Simulation summary

Task: estimate the r²SCAN shifted to the HSE06 gap result for CsTaMoO6 in Imma, #74.
Answer: na(589 nm) 2.43, b-axis refractive index at 589 nm 2.37 and refractive index n in the crystallographic c direction at λ = 589 nm 2.41